First-principles data

Mg$_{4}$IrNiIn$_{2}$ (P$\bar{6}$m2), constrained to the Mg$_{4}$IrPtIn$_{2}$ lattice by HSE => calculated electronic band gap 0.00 eV
Fe$_{3}$Co$_{2}$Al$_{3}$(11$\bar{2}$0) surface (R3m), Fe$_{3}$Co$_{2}$Al$_{3}$-terminated, with Fe$_{3}$Co$_{2}$Al$_{3}$ beneath by r²SCAN => mean of the two principal surface stresses (tension positive) 1.1 N/m
sodium iodate (Pnma) by r²SCAN => max. phonon frequency 831 cm⁻¹, highest zone-center longitudinal optical phonon frequency 831 cm⁻¹, DOS-weighted average phonon frequency ω$_{av}$ 319 cm⁻¹, Θ$_{D}$ from the first moment of the phonon DOS 611 K, widest phononic band gap 309 cm⁻¹, zero-point energy correction 59.2 meV per atom
CrV3Se6 (P-1) by r²SCAN => elastic stiffness C11 115 GPa, elastic stiffness C12 45.4 GPa, elastic stiffness C13 40.6 GPa, elastic stiffness C22 111 GPa, elastic stiffness C23 37.2 GPa, elastic stiffness C33 87.6 GPa
Fe5Ni4 (I4/mmm), j: 1.1, double counting: fixed, bands: r2scan, kelvin: 600 by r²SCAN+DMFT at 600 K with J = 1.1 eV and a fixed double counting => change in resistivity ρ on lowering the assumed scattering rate from Γ to Γ/10 2 %, paramagnetic PF (DMFT, 600 K) 0.0 μW/(cm K²), paramagnetic DMFT electronic thermal conductivity at 600 K 13.1 W/mK
SrY4Ag5 (P4/mmm) by r²SCAN => avg. Bader vol. (Sr) 21.1 Å^3, avg. Bader vol. (Y) 17.3 Å^3, avg. Bader vol. (Ag) 31.6 Å^3
Sc$_{2}$Ni$_{3}$Ru (P6$_{3}$/mmc) by r²SCAN => modulus of elasticity in shear 57 GPa
CaZn2F6 (C2/m) by r²SCAN => Froehlich coupling parameter of the electron polaron 4.66, electron polaron stabilization energy 219 meV, electron effective mass including polaronic renormalisation 1.8 m0, Frohlich coupling strength for holes 12.5, mean LO phonon frequency ω$_{LO}$ 44 meV
CuBiO$_{2}$ (C2/m) by revPBE0 => calculated minimum direct band gap 3.536 eV
Bi5O7I (C2/m) by r²SCAN+rVV10 => hole mass along the b-axis 0.62 m0, effective hole mass along a direction tilted 3° from the c axis 10 m0, effective mass of holes at 3° to the bc-plane normal 33 m0
Ba$_{4}$Hf$_{3}$O$_{10}$ (I4/mmm), point defect Nb$_{Hf}$, site 2a: 0 0 0 by r²SCAN with HSE06 band edges => ZPL for capture of a valence-band hole (initial charge state 0) 4.00 eV, E$_{rel}$ (h⁺ capture at q = 0) 0.91 eV, mean phonon energy E$_{ph}$ for capture of a hole by the 0 charge state 81 meV, lower bound to the Huang-Rhys S factor for hole capture at a centre in charge state 0 11.2, vertical emission energy for radiative hole capture by the 0 state 3.09 eV
K$_{3}$Ba$_{2}$CeO$_{6}$ (C2/m) by r²SCAN => barium electric field gradient (V$_{zz}$) 20.7 ×10²¹ V/m², EFG asymmetry parameter η at the Ba site 0.22, Ba quadrupolar coupling constant C$_{Q}$ (absolute value) 118 MHz, maximum barium nuclear quadrupole resonance (NQR) frequency 59.6 MHz